r2SCAN+rVV10 with HSE06 band edges run on monolayer GaSe on Ir(100) (remark: this method failed a lab check: a barrier's change between two contacts, against spectra) finished: Schottky barrier to the conduction band = 1.06 eV, Schottky barrier to the valence band = 1.92 eV
LDA run on Y4Ge2N [I4/mmm] finished: electronic DOS in a window of about ±0.4 eV centered on the Fermi energy = 0.616 states/eV per atom